First-principles data

| Crystal | Space group | Case | Method | Seebeck coefficient S at T = 900 K and doping concentration 1e+18 cm⁻³ [μV/K] | Seebeck coefficient S at T = 900 K and doping concentration 1e+19 cm⁻³ [μV/K] | Seebeck coefficient S at T = 900 K and doping concentration 1e+20 cm⁻³ [μV/K] | Seebeck coefficient S at T = 900 K and doping concentration 1e+21 cm⁻³ [μV/K] |
|---|---|---|---|---|---|---|---|
| Ca2ZnN2 | I4/mmm | holes | HSE06 + SOC | 724 | 527 | 330 | 144 |